First-principles data

formula  space group  method  result
Ba1 Cu2 Ge1 S4  P3121, No. 152  a calculation of effective masses (r2SCAN on HSE06's structure, without spin-orbit coupling)  electron density-of-states effective mass 0.23 m_0; valence-band DOS effective mass 1.59 m_0; avg. mh* 1.31 m_0; minimum energy separation to the next conduction band for states near the CBM 0.54 eV; m*e along the lightest axis 0.24 m_0; m*e along the heaviest axis 0.25 m_0
orthorhombic LaScO3  Pnma  r2SCAN+rVV10  electron density-of-states effective mass 1.40 m_0; valence-band DOS effective mass 4.00 m_0; minimum energy separation to the next conduction band for states near the CBM 0.24 eV; m*e along the lightest axis 1.23 m_0; m*e along the heaviest axis 2.23 m_0; splitting between the spin-up and spin-down conduction band minima 0.00 eV